{"formula": "Cd2Se3S", "sg": "#4", "xc": "r2SCAN", "total spin moment [μB per formula unit]": 0.00}
{"formula": "chromic sulfide", "sg": "#148", "xc": "HSE06", "net magnetic moment [μB per formula unit]": 0.00}
{"formula": "RbCuHfTe3", "sg": "#63", "xc": "r2SCAN", "net magnetic moment [μB per formula unit]": 0.00}
{"formula": "CoGaAl2", "sg": "#136", "xc": "r2SCAN", "total magnetic moment per formula unit [μB]": 0.00}
{"formula": "CdMnO2", "sg": "C2/m", "xc": "PBE+U", "total magnetization [μB per formula unit]": 0.00}
{"formula": "Fe3Al2", "sg": "#141", "xc": "revTPSS", "remark": "the magnetic order is undecided", "total spin moment per formula unit [μB]": 5.02}
{"formula": "MnCuZn2", "sg": "#123", "xc": "LDA", "remark": "other calculations of this phase find no net moment", "total spin moment per formula unit [μB]": 2.66}
{"formula": "BaCaPrBiO6", "sg": "#2", "xc": "r2SCAN+rVV10", "remark": "4f moments left out", "total magnetic moment [μB per formula unit]": 0.00}
{"formula": "Fe2CoMn", "sg": "#123", "xc": "PBE", "remark": "other calculations of this phase find no net moment", "total spin moment [μB/formula unit]": 7.70}
{"formula": "MgIr2P2", "sg": "#154", "xc": "r2SCAN", "total spin moment [μB/formula unit]": 0.00}
{"formula": "RuMnPtNi", "sg": "#47", "xc": "vdW-DF-cx", "remark": "another spin order may be lower", "net magnetic moment [μB per formula unit]": 2.75}
{"formula": "VCuCl2F", "sg": "#12", "xc": "PBEsol", "remark": "doubtful: it relaxed to a cell whose proportions differ from the given one's by over 8%", "net moment per formula unit [μB]": 0.00}